BaMg2Bi2 in P-3m1, interstitial Bi by r2SCAN+rVV10 with HSE06 band edges (remark: further charges may be stable) -> (0/-) charge transition level above the VBM 0.96 eV, (0/-) charge transition level below the CBM 0.16 eV
baddeleyite (ZrO₂), (F_O + La_Zr) complex by r2SCAN meta-GGA -> (+/0) charge transition level above the VBM -0.02 eV
orthorhombic Li₂Mg₂(SO₄)₃ in #60, V_Mg center by HSE06 hybrid DFT -> (-/2-) charge transition level above the VBM 1.78 eV, (-/2-) charge transition level below the CBM 5.99 eV
2H-MoS₂ in #194, Ca_Mo center by HSE06 hybrid DFT (remark: further charges may be stable) -> (0/-) charge transition level above the VBM 0.20 eV, (0/-) charge transition level below the CBM 1.26 eV, (-/2-) charge transition level above the VBM 0.81 eV, (-/2-) charge transition level below the CBM 0.64 eV